tetragonal YMnCuGe₂ (yttrium manganese copper germanide) [#119] | DFT (r2SCAN) | ρ × λ (worst axis): 22.1 ×10⁻¹⁶ Ω m² | spin polarisation of the current: 50 %
monoclinic Zr₃W₃N₄ (zirconium tungsten nitride) [#5], (100) surface plane, 11.8 Å thin film | HSE12s (remark: doubtful: it includes the strain energy of another functional's geometry) | E_surf: 2.11 J m⁻²
tetragonal intermetallic CaLa₂Mg₃ [#123], Al at infinite dilution | DFT (r2SCAN) (remark: it replaces Mg; with a chemical potential of -0.23 eV for the replaced atom) | impurity solution energy relative to its pure element: -0.76 eV
cubic Y₄C₃ (yttrium carbide) [#220], temperature: 600, bands: hse06, carriers: holes, doping: 19 | AMSET without the carriers' screening of phonons (r2SCAN's bands fitted to HSE06's, with spin-orbit coupling) | AMSET hole drift mobility at T = 600 K: 51 cm²/(V s) | hole mobility μh at 600 K along the second-highest-mobility axis (AMSET): 51 cm²/(V s) | relative contribution of polar optical phonons to hole scattering in the pure crystal at 600 K: 96 % | polar optical phonon scattering rate of holes in the pure crystal at 600 K: 100.9 per ps | μp from AMSET at 600 K and 10¹⁹ holes/cm³: 49 cm²/(V s) | AMSET-predicted p-type electrical conductivity at a carrier density of 10¹⁹ cm⁻³ and T = 600 K: 78 S/cm
Fe3Co4Si [I4/mmm], (114) surface, ending in Fe3Co4Si over Fe3Co4Si | DFT (r2SCAN) | tensile surface stress τ averaged over in-plane directions: 3.1 N/m
spinel cobalt(II,III) oxide | DFT (r2SCAN) | theoretical E_gap: 1.28 eV
MgIn3Ga [P-1] | DFT (r2SCAN) | G-modulus: 13.9 GPa | elastic modulus (E): 37.8 GPa | Poisson's coefficient ν: 0.36 | D_calc: 6.23 g/cm^3 | bulk modulus: 43.2 GPa | universal elastic anisotropy index: 1.3
tetragonal Ba₂CdF₆ (barium cadmium fluoride) [#139], at the lattice parameters of Ba₂CoF₆ | HSE06+BSE | binding energy E_bind of the lowest momentum-direct exciton: 1.105 eV | first bright exciton energy EX: 6.494 eV | refractive index n at 589 nm with electron-hole interaction: 1.639
monoclinic intermetallic Mg₅In₅Ga₂ [#12] | DFT (r2SCAN) | bulk modulus K: 49 GPa
glassy Si₀.₅₆Ta₀.₄₄O₂.₂₂ | DFT (r2SCAN) (remark: a learned potential made the glass) | formation energy: -2.920 eV atom⁻¹
Sc5Sn2Bi2 [Cmce] | DFT (r2SCAN) | average atomic basin volume of scandium from Bader analysis: 13.2 Å^3 | average atomic basin volume of tin from Bader analysis: 36.0 Å^3 | average atomic basin volume of bismuth from Bader analysis: 42.4 Å^3
orthorhombic YGe₃ (yttrium germanide) [#63] | MS2 | density of states within about 0.4 eV of the Fermi energy: 0.321 states/eV per atom
orthorhombic intermetallic Ca₂MgSn₅ [#55] | DFT (r2SCAN) | bare plasma frequency ωpl: 4.46 eV | Fermi-surface rms average of vF: 6.98 ×10⁵ m/s | product of electrical resistivity ρ and carrier mean free path λ: 18.9 ×10⁻¹⁶ Ω m² | lowest plasma frequency ωp: 4.28 eV | maximum plasma energy ħω_p: 4.62 eV | resistivity–mean free path product along the best axis: 18.3 ×10⁻¹⁶ Ω m²
trigonal intermetallic NbVW [#164] | TM | density of states within about 0.4 eV of the Fermi energy: 1.112 states/eV per atom | V₂W–Nb₂W mixing energy (P-3m1 endmembers as reference): 27.49 meV per atom
trigonal AuTeSe [#156] | r2SCAN+rVV10 | reflectance (λ = 450 nm): 76 % | reflectance (λ = 550 nm): 86 % | reflectance (λ = 633 nm): 87 % | reflectance (λ = 650 nm): 87 %
monoclinic Ga₆Se₅S [#8], two-dimensional structure, number of layers: 2 | SevenNet-l3i5+D3(BJ) (machine-learned potential) | cleavage energy: 0.31 J m⁻²
orthorhombic intermetallic BaIn [#63] | DFT (r2SCAN) | average interband ε₂ between 800 and 2500 nm: 26
trigonal strontium tetrafluoroborate [#164] | r2SCAN+rVV10 | E above hull: 42 meV per atom | E_coh per atom: 5.43 eV atom⁻¹ | D_calc: 3.17 g/cm^3
tetragonal intermetallic TiW₇(113) surface [#123] | DFT (r2SCAN) | electron work function: 4.42 eV
orthorhombic intermetallic Pd₁₄AuIn [#38] | DFT (r2SCAN) | electronic density of states at the Fermi level N(EF): 1.14 per eV per atom
cubic intermetallic Pt₃In₇ [#229], neutral In vacancy (VIn), 16f site at (0.16, 0.16, 0.16), In-rich conditions | DFT (r2SCAN) | energy of formation with atoms fixed at their unrelaxed positions: 2.23 eV | ΔM_net: 0.0 Bohr magnetons
tetragonal intermetallic Mg₄GaPb [#123] | DFT (r2SCAN) | cell length a: 4.671 angstrom | unit-cell edge length c: 6.706 angstrom | D_calc: 4.246 g/cm^3 | average nearest-neighbor distance ⟨dNN⟩: 2.832 angstrom
TiFeP [P-62m], (10-10) surface, 5.1 Å film | hybrid DFT (HSE06) | theoretical E_gap: 0.00 eV
tetragonal NaAg₄Cl₅ (sodium silver chloride) [#139], under uniaxial strain of +1.5% in the [001] direction, other dimensions fixed | HISS+SOC | theoretical E_gap: 3.31 eV
HgGaAlS4 [I-4] | r2SCAN with spin–orbit coupling | SOC-corrected r2SCAN band gap: 2.22 eV
hexagonal intermetallic CuZn₇ [#187] | DFT (r2SCAN) | bare conduction-electron plasma energy Ep: 7.86 eV | lowest plasmon energy: 13.44 eV | −ε′/ε″ (633 nm): 0.10 | solar absorptance of an opaque sample: 27 % | visible light transmission (VLT) through a 10 nm film: 7 % | width of the photon-energy range with hyperbolic dispersion: 0.00 eV
monoclinic Ca₂VN₃ (calcium vanadium nitride) [#15] | DFT (r2SCAN) | heat of formation: -1.41 eV atom⁻¹
hexagonal Nd₃CoGaS₇ (neodymium cobalt gallium sulfide) [#173] | DFT (r2SCAN) (remark: 4f levels left out) | E above hull: 11 meV per atom | D_calc: 4.95 g/cm^3 | total moment (4f moments not included): 0.00 μB per formula unit
tetragonal intermetallic Mg₅NiCu₄ [#123] | DFT (r2SCAN) | reflectance trough wavelength: 660 nm | reflectance at the dip: 70 %
CaPd6Au2 [P42/mnm] | DFT (r2SCAN) | average volume per atom: 16.4 A^3/atom
Sr5TaN5 [Pbcm] | hybrid DFT (HSE06) | theoretical E_gap: 2.06 eV
Cu2HgSiTe3S [Cm] | r2SCAN and r2SCAN+rVV10 | total (electronic + ionic) dielectric constant: 16.4